Simulation summary

| Crystal | Symmetry | Theory | Remark | Result |
|---|---|---|---|---|
| C14 ScMn2 | - | B3LYP | - | magnetic moment 0.0 μB/formula unit |
| BiNiSe | P213, cubic | r2SCAN+rVV10 | the magnetic order is undecided | total magnetic moment 0.11 μB per formula unit |
| Cu2ZnCrO4 | C2221, orthorhombic | r²SCAN | another spin order may be lower | total spin moment per formula unit 2.0 μB |
| TiOSe | R-3m, rhombohedral | r2SCAN+rVV10 | - | total magnetic moment per formula unit 0.00 μB |
| CaTiN2 | P4/nmm, tetragonal | r²SCAN | - | total magnetic moment 0.00 μB per formula unit |
| TiTaCo4Pt2 | Pmm2, orthorhombic | r²SCAN | doubtful; another spin order may be lower | total magnetic moment 2.78 μB/formula unit |
| Heusler ScCu2In | Fm-3m | GGA-PBEsol | - | total magnetic moment 0.00 μB/formula unit |
| AgP3 | I-42d | r²SCAN | - | total spin moment 0.00 μB/formula unit |
| PaPuCl5 | P21/m, monoclinic | r2SCAN+rVV10 | - | magnetic moment 8.00 μB/formula unit |
| Ca5Mg4Si4 | I4/m, tetragonal | r²SCAN | - | magnetic moment 0.00 μB/formula unit |
| SrPtGe | P213, cubic | r²SCAN | - | net moment 0.00 μB/formula unit |
| NaNbSe2 | P63/mmc, hexagonal | r2SCAN+rVV10 | - | total magnetic moment per formula unit 0.00 μB |
| CaMnF4 | I4/mcm | GGA-PBEsol | other calculations of this phase find no net moment | net moment 5.00 μB/formula unit |
| EuOs2Si2 | I4/mmm, tetragonal | r²SCAN | - | total magnetic moment 6.98 μB per formula unit |
| GeMnSe4 | C2/m | GGA-PBEsol | another spin order may be lower | total spin moment per formula unit 2.72 μB |
| Ti6TaIn3 | P21/m, monoclinic | r²SCAN | - | magnetic moment per formula unit 2.23 μB |
| NiTa2F12 | P-1 | LDA+U | - | total magnetic moment 2.00 μB/formula unit |
| InOCl | P4/nmm | r2SCAN+rVV10 | - | magnetic moment 0.00 μB/formula unit |
| LiI·H2O | Pmma, orthorhombic | r2SCAN+D4 | - | total spin moment per formula unit 0.00 μB |
| BaSr2(PO4)2 | R-3m, rhombohedral | r²SCAN | - | magnetic moment 0.00 μB per formula unit |
| NiHf(BO3)2 | P2/c | r2SCAN+U | - | total spin moment per formula unit 0.00 μB |
| Ca7Bi2S10 | P1, triclinic | r²SCAN | - | total spin moment 0.00 μB/formula unit |
| CoVCl6 | C2, monoclinic | r2SCAN+U | - | total magnetic moment 0.00 μB per formula unit |
| HoGaBr6 | R-3m | r2SCAN+rVV10 | 4f moments left out | total magnetic moment 0.00 μB per formula unit |